First-principles data

crystal & space group & case & theory & remark & result \\
\hline
MgNiCuZn & F-43m & - & DFT-r2SCAN & - & bulk modulus B 116 GPa \\
monoclinic TaTe6Zr2 & C2/m, #12 & - & r²SCAN+rVV10 & - & abs(C_Q) for Ta 1306 MHz; highest NQR transition frequency for Ta 274 MHz \\
film of Fm-3m SrF2(110) on Pm-3m CsBr(110) & - & - & r²SCAN+rVV10 with HSE06 band edges & - & VBM of SrF2 relative to CsBr -3.18 eV; CBM of SrF2 relative to CsBr 0.33 eV \\
Hf3Ta on amorphous HfO2 & - & - & r²SCAN with HSE06 band edges & a learned potential made the glass; doubtful & E_F − E_v at the interface 4.34 eV \\
tetragonal AgInPt2 & P4/mmm, #123 & - & DFT-r2SCAN & - & density of states at the Fermi level with spin-orbit coupling 0.26 per eV per atom \\
monoclinic La2Mn3O14Sb3 & C2/m, #12 & - & r²SCAN+U shifted to the HSE06 gap & - & calculated offset of the absorption onset above the band gap 0.31 eV; direct absorption edge (α = 10 μm⁻¹) 4.68 eV; direct-transition absorption coefficient α(589 nm) 0.00 per μm; maximum theoretical PV efficiency for a 0.5-micrometer-thick absorber (direct absorption only) 4.1 % \\
TlCuPaTe3 & Cmcm & - & r²SCAN+rVV10 & - & energy above the hull (EAH) 0.0 meV per atom; crystal binding energy relative to isolated atoms 4.16 eV atom⁻¹; calculated density 7.85 g/cc; ΔE_f with SOC -0.656 eV atom⁻¹ \\
orthorhombic Ho2PoS2 & Immm, #71 & - & HSE06+D3 & 4f levels left out & calculated minimum direct band gap 2.41 eV; calculated energy gap including spin-orbit interaction 1.69 eV \\
Ge/GeSn (Sn content 12.5%) on a (001) Ge0.875Sn0.125 substrate & - & - & HSE06+SOC & - & CBM of Ge0.875Sn0.125 relative to Ge -0.115 eV; VBM of Ge relative to Ge0.875Sn0.125 -0.0425 eV; calculated E_g(Ge) 0.401 eV; calculated E_g(Ge0.875Sn0.125) 0.244 eV \\
Ca2VO4 & I-42d & - & r²SCAN+U & - & Ca-projected mean phonon frequency 224 cm^-1; V-projected mean phonon frequency 339 cm^-1; O-projected mean phonon frequency 404 cm^-1 \\
tetragonal Ce2Ga12Ni & P4/nbm, #125 & - & DFT-r2SCAN & - & Ga 4s orbital occupancy per atom 1.0; centroid of the occupied Ga 4s PDOS (E_F = 0) -6.66 eV; Ga 4p orbital occupancy per atom 2.0; centroid of the occupied Ga 4p PDOS (E_F = 0) -3.72 eV \\
monoclinic HgMoO4 & C2/c, #15 & - & DFT-HSE06 & - & calculated minimum direct band gap 4.06 eV; calculated energy gap including spin-orbit interaction 3.78 eV; calculated density 7.05 g/cc; energy relative to competing phases -28 meV per atom \\
YF3 & P63/m & Zr on Y's site & r²SCAN with HSE06 band edges & - & ZPL for capture of a valence-band hole (initial charge state 0) 7.63 eV; reorganisation energy λ for hole capture by a centre of charge 0 1.88 eV; mean energy of the phonons coupled to hole capture by a centre of charge 0 45 meV; lower bound on the Huang–Rhys factor S for hole capture in charge state 0 41.7; classical hole capture barrier (q = 0) 4.40 eV; luminescence peak if a centre of charge 0 captures a hole radiatively 5.75 eV \\
α-Al2O3 & R-3c, #167 & Al-site Ge neighboring Al-site Mg & DFT-HSE06 & some electrons of Ge_Al–Mg_Al(-3) may be the host's own & complex binding energy (Ge_Al (q = -2) + Mg_Al (q = -1) → (Ge_Al-Mg_Al) (q = -3), > 0 is attractive) -0.64 eV \\
trigonal Br7ClV3 & P3m1, #156 & - & r²SCAN+U+rVV10 & - & magnetic moment 0.64 Bohr magnetons per atom \\
orthorhombic Cu2HgS2SbSe2 & Fmm2, #42 & (1,1) superlattice & PET-MAD-S 1.6 (machine-learned potential) & - & highest phonon frequency at q = 0 for the cell used in the calculation 282.7 cm^-1 \\
orthorhombic BiIrO8Sc2 & Cmmm, #65 & - & DFT-r2SCAN & - & rms atomic displacement of bismuth per Cartesian direction at 0 K 0.027 angstrom; rms atomic displacement of scandium per Cartesian direction at 0 K 0.041 angstrom; rms atomic displacement of iridium per Cartesian direction at 0 K 0.025 angstrom; rms atomic displacement of oxygen per Cartesian direction at 0 K 0.055 angstrom \\
tetragonal Ba3Lu2O6 & I4/mmm, #139 & - & DFT-PBEsol & - & electron effective mass m* 1.14 mₑ \\
Ru3CuAl2 & P-3m1 & (10-10) surface, 3.6 Å film & BEEF-vdW & - & electron work function 4.66 eV \\
CeTh3S8 & I4/mmm & - & DFT-HSE06 & - & calculated minimum direct band gap 1.78 eV; calculated energy gap including spin-orbit interaction 1.70 eV; calculated lowest direct energy gap with spin–orbit effects 1.72 eV \\
rhombohedral Cl6FeTl & R-3, #148 & ++− spin pattern & DFT-PBEsol & - & maximum spin magnetic moment on a single atom 3.716 μB; energy referenced to the calculation started from parallel spins -39.52 meV per Fe atom \\
orthorhombic Cd5PRu6 & Immm, #71 & P = 20 GPa & MACE-MPA-0 (machine-learned potential) & - & cell volume per atom 14.8 Å³ per atom \\
monoclinic PaS6Sr2Tb & P21/c, #14 & - & r²SCAN+rVV10 & - & minimum Pa–S interatomic distance 2.63 angstrom; minimum Tb–S interatomic distance 2.71 angstrom; minimum Sr–S interatomic distance 2.97 angstrom \\
orthorhombic Al5NiTaTi & Pmm2, #25 & - & DFT-r2SCAN & - & ΔE_f -0.42 eV atom⁻¹ \\
tetragonal Au4Ca5In & P4/mmm, #123 & Au-site Pd (site 2 of 2), sublattice concentration 1/16 & DFT-PBEsol & - & energy of substitution 0.31 eV \\
monoclinic Cl6FeTh & C2/c, #15 & - & r²SCAN+U+rVV10 & - & cell volume per atom 28.0 Å³ per atom \\
MgGeTeO6 & P-31c & Al on Ge's site & r²SCAN with HSE06 band edges & further charges may be stable & no. of unpaired e⁻ (charge 0) 1; no. of unpaired e⁻ (charge -1) 0.00 \\
MnFe & Imma & - & DFT-r2SCAN & - & electric field gradient V_zz at Mn 1.02 ×10²¹ V/m²; EFG asymmetry parameter η at the Mn site 0.11; abs(C_Q) for Mn 8.14 MHz; highest NQR transition frequency for Mn 2.43 MHz; electric field gradient V_zz at Fe -1.53 ×10²¹ V/m²; EFG asymmetry parameter η at the Fe site 0.53 \\
tetragonal AuCu4 & I4/m, #87 & - & DFT-r2SCAN & - & elastic modulus c16 -15.9 GPa \\
tetragonal Bi3Pd4SbSr2 & P-4m2, #115 & - & r²SCAN+rVV10 & - & reflectance at a wavelength of 450 nm 33 %; reflectance at a wavelength of 550 nm 44 %; reflectance at a wavelength of 633 nm 61 %; reflectance at a wavelength of 650 nm 62 % \\
monoclinic BeCuGaSe3 & Cm, #8 & Cu vacancy, at the allowed chemical potentials that minimize its formation energy & r²SCAN with HSE06 band edges & further charges may be stable & defect formation energy of the -1 charge state for E_F at the valence band edge 0.36 eV \\
monoclinic Au2CoIrLa6 & P21/c, #14 & - & DFT-r2SCAN & - & average net Bader charge per La atom 1.20 e; average net Bader charge per Co atom -1.59 e; average net Bader charge per Ir atom -1.98 e; average net Bader charge per Au atom -1.82 e \\